Crystal & Space group & System & Functional & Calculated band gap [eV] \\
\hline
RaYF5 & C2/c & - & HSE06 & 9.14 \\
Co$_2$In$_3$ & C2/m, no. 12 & - & r2SCAN & 0.00 \\
HfZrO$_2$Se$_2$ & Pmm2, no. 25 & - & HSE06@PBE & 1.82 \\
RuAl$_3$ & P6$_3$/mmc, no. 194 & +2% isotropic strain within the (11-20) plane & r2SCAN+rVV10 & 0.00 \\
YbAl$_3$AmO$_7$ & Cmm2, no. 35 & - & HSE06 & 0.15 \\
C30H18CuN2O8Re2S10 & P-1 & - & r2SCAN+rVV10 & 0.10 \\
B$_3$N$_2$P & Imm2, no. 44 & +2.4% isotropic strain within the (100) plane & GW (G₀W₀@HSE06) & 1.71 \\
ordered AlP$_{0.4}$As$_{0.6}$ & I-4m2, no. 119 & - & r2SCAN & 1.77 \\
AgIrS$_2$ & R-3m, no. 166 & - & LDA & 0.73 \\
Cd$_4$HgS$_4$Te & Imm2, no. 44 & - & HSE06 & 1.20 \\
LiSrSbS$_3$ & P2$_1$/c, no. 14 & - & HSE06 & 2.48 \\
Mg14NiVO16 & P4/mmm & - & HSE06 & 2.82 \\
K$_3$NpF$_8$ & I4/mmm, no. 139 & - & HSE06 & 3.40 \\
Pt$_4$PdNi$_5$ & P4/mmm, no. 123 & - & HSE06 & 0.00 \\
Gd$_6$TcO$_{12}$ & R-3, no. 148 & - & r2SCAN & 0.35 \\
SrCd$_2$O$_3$ & Immm, no. 71 & - & HSE06 & 1.33 \\